Computed values

## KPt2As2 (P21/m, monoclinic)
r²SCAN results
density: 9.46 g/cm³
cohesive energy: 4.06 eV/atom
states at Fermi level: 0.35 per eV per atom

## MgNiO2 (P4/mmm)
r²SCAN+U results
formation energy: -2.16 eV/atom

## Ca2MgCd (P4/mmm, tetragonal)
GGA-PBEsol results
phonon-limited resistivity at 300 K along the best direction: 12.55 μΩ cm
ratio of the highest to the lowest resistivity by direction: 1.02
phonon-limited resistivity at 77 K by Ziman's formula: 2.46 μΩ cm
rise of the phonon-limited resistivity with temperature at 300 K: 0.35 % per K
Drude lifetime of the electrons at 300 K: 13.2 fs
plasma energy in PBEsol: 5.42 eV

## Hf2Se3S (Cm), sheet, 1 layer
PET-OMat-S+D3(BJ) (machine-learned potential) results
cleavage energy: 0.41 J/m2

## KNaS (P4/nmm, tetragonal)
r²SCAN results
computed band gap: 3.11 eV

## KScO2 (R-3m, rhombohedral)
PW91 results
volume: 13.9 Å³/atom

## Y2RhIr (Fm-3m)
GGA-PBEsol results
computed band gap: 0.00 eV

## Ti3Ni2 (P-3m1, trigonal)
SevenNet-l3i5 (machine-learned potential) results
lowest optical phonon at the zone centre (negative if imaginary): 119.0 cm⁻¹

## ZrGeO3 (R-3, rhombohedral)
rev-vdW-DF2 results
density: 4.38 g/cm³
energy above competing phases: 198 meV/atom

## YCrF6 (R-3, rhombohedral)
r²SCAN results
largest atomic moment: 2.40 μB
magnetisation: 0.00 T
lead of parallel spins over the best other order: 0.0 meV per magnetic atom

## Mo3Ni3SiP2 (P-62m, hexagonal)
r²SCAN results
density: 8.35 g/cm³
energy above competing phases: -11 meV/atom
cohesive energy: 5.25 eV/atom
states at Fermi level: 0.36 per eV per atom

## CuH (P63mc, hexagonal)
r²SCAN results
density: 6.78 g/cm³
energy above competing phases: 116 meV/atom
measured: density 6.39 g/cm³ (wurtzite)

## A-site-ordered perovskite CeCu3Cr4O12
r²SCAN+U results
formation energy: -2.04 eV/atom

## Li5Mg3Pt8 (Pm-3m, cubic)
r²SCAN results
formation energy: -0.67 eV/atom

## Li2IrSn (F-43m, cubic)
r²SCAN results
density: 8.88 g/cm³
energy above competing phases: -31 meV/atom
states at Fermi level: 0.37 per eV per atom

## KBaNb2N4 (P21/m, monoclinic)
a learned potential, harmonic, on a structure that the potential relaxed and DFT didn't results
lowest optical phonon at Γ (negative if imaginary) by a learned potential: 75 cm⁻¹
highest phonon at Γ without the LO shift by a learned potential: 873 cm⁻¹
lowest phonon among the waves that double the cell (negative if imaginary) by a learned potential: 36 cm⁻¹
most imaginary phonon (negative, or 0 if there is none) by a learned potential: -69 cm⁻¹
top of the phonon spectrum by a learned potential: 873 cm⁻¹